- Pb4CdS4Se [Cm]: PBEsol calculated bandgap energy 0.6 eV
- tetragonal PbTeO3: HSE06 calculated bandgap energy 3.7 eV
- Ca2SiO4 [Pna2_1], nonmagnetic calculation: r²SCAN formation energy -3.3 eV atom⁻¹ [experiment: Ca2SiO4 (β (larnite), P21/c): formation enthalpy -2255 kJ/mol, or -3.339 eV/atom (298.15 K)]
- cadmium chloride CdCl2 [R-3m], uniaxial strain ε = +1.6% along [11-20]: PBE+D3(BJ) cell length c 17.37 Å, ρ_calc 4.037 g/cc, mean nearest-neighbour distance 2.642 Å, minimum first-shell distance around Cd 2.642 Å, longest Cd bond length in the first coordination shell 2.667 Å, strain averaged over the two transverse directions -0.537 % [experiment: unstrained CdCl2 (CdCl2 type, R-3m): a = 3.85, c = 17.46 Å; unstrained CdCl2 (rhombohedral, R-3m): density 4.08 g/cm³ (298 K)]